Simulation summary

| Compound | Symmetry | Theory | Result |
|---|---|---|---|
| F6NaV | R-3, #148 | DFT-r2SCAN | cell volume V (hexagonal axes) 341.8 Å³; number of formula units Z 3 |
| CuCl2 | I-42d | r²SCAN+rVV10 | cell volume V 274.9 Å³; number of formula units Z 4; volume per atom 22.91 Å³ |
| SiTiZnZr | F222, #22 | DFT-PBEsol | cell volume V (Z = 4) 255.0 Å³ |
| AuNi2Zr2 | P4/mbm, #127 | DFT-r2SCAN | cell volume V 162.4 Å³; number of atoms in the cell 10; volume per atom 16.24 Å³ |
| Cd6SSeTe4 | Cm, #8 | DFT-PBEsol | cell volume V (Z = 2) 754.9 Å³; volume per atom 31.45 Å³ |
| 1T-hafnium disulfide | P-3m1, #164 | r²SCAN+D3(BJ) | cell volume V 67.06 Å³; number of atoms in the cell 3 |
| HfLiSe2 | P-3m1, #164 | r²SCAN+rVV10 | cell volume V 77.92 Å³; number of atoms in the cell 4 |
| Fe5Li4O24P6 | P1, #1 | r²SCAN+U | cell volume V (Z = 1) 447.3 Å³ |
| Cu2TiZr | Amm2, #38 | DFT-PBEsol | cell volume V (8 atoms) 124.5 Å³ |
| AlN3Sc2 | P-3m1, #164 | PET-OMAD-S (machine-learned potential) | cell volume V 61.17 Å³; number of atoms in the cell 6 |
| rock-salt barium oxide | Fm-3m, #225 | TPSS | cell volume V (8 atoms) 170.6 Å³; volume per atom 21.32 Å³ |
| Mn3Pb | P63/mmc, #194 | AM05 | cell volume V (8 atoms) 111.3 Å³; volume per atom 13.91 Å³ |
| germanium carbide (GeC) | P42/mnm, #136 | BLYP | cell volume V (8 atoms) 108.1 Å³ |
| S3Sb4Se2Te | P3m1, #156 | rev-vdW-DF2 | cell volume V 270.7 Å³; number of formula units Z 1 |
| Au3PbSn2 | R32, #155 | DFT-PBEsol | cell volume V (hexagonal axes, 36 atoms) 839.6 Å³; volume per atom 23.32 Å³ |
| S4SeSr6Te | C2, #5 | DFT-HSE06 | cell volume V 712.8 Å³; number of formula units Z 2 |
| Ga2Ir2MgSc | P-3m1, #164 | PET-OMat-S (machine-learned potential) | cell volume V 96.04 Å³; number of formula units Z 1 |
| CuIn | P6/mmm, #191 | PET-OMat-S (machine-learned potential) | cell volume V 113.9 Å³; number of formula units Z 3; volume per atom 18.99 Å³ |
| TiW | Cmmm, #65 | DFT-PBE | cell volume V (4 atoms) 64.68 Å³ |
| PbS3 | P21/m, #11 | r²SCAN+rVV10 | cell volume V 203.4 Å³; number of atoms in the cell 8 |
| Fe8MnRh3 | Pmmm, #47 | DFT-r2SCAN | cell volume V 153.6 Å³; number of formula units Z 1; volume per atom 12.80 Å³ |
| V2NiPt2Pd | Pmm2 | vdW-DF-cx | cell volume V 80.71 Å³; number of atoms in the cell 6 |
| lanthanum oxide (La2O3) | C2/m, #12 | DFT-r2SCAN | cell volume V 164.3 Å³; number of formula units Z 2 |
| HgNaTi | P21/m, #11 | DFT-r2SCAN | cell volume V (72 atoms) 1644 Å³; volume per atom 22.83 Å³ |